Calculated properties

With r2SCAN, we obtain for RbPO3 (space group Pnma) a volume of the conventional unit cell of 354.0 Å³ and a number of atoms in the cell of 20.
Calculations on RbOsF₆ (rubidium osmium fluoride) (space group R3̄m) with PBEsol yield a unit-cell volume (hexagonal axes) of 399.2 Å³ and a number of atoms in the cell of 24.
With HSE06+D3, we obtain for Sb₂AsS₂ (space group C2/m) a conventional cell volume (20 atoms) of 450.0 Å³ and a volume per atom of 22.50 Å³.
Calculations on Ag with PBE yield a conventional cell volume of 71.40 Å³, a number of atoms in the cell of 4 and a volume per atom of 17.85 Å³.
With r2SCAN, we obtain for Sr₄CoN₃ (strontium cobalt nitride) (space group P4₂/mmc) a unit-cell volume of 1398 Å³ and a number of atoms in the cell of 64.
With r2SCAN, we obtain for YCo₂B₂ (yttrium cobalt boride) (space group I4/mmm) a unit cell volume (Z = 2) of 117.5 Å³ and a volume per atom of 11.75 Å³.
With PBEsol, we obtain for SrYCoO4 (space group I4mm) a cell volume V (14 atoms) of 162.2 Å³ and a volume per atom of 11.59 Å³.
With PBEsol+D3, we obtain for HgZn₃SeTe₃ (space group P3m1) a unit cell volume of 225.8 Å³ and a number of atoms in the cell of 8.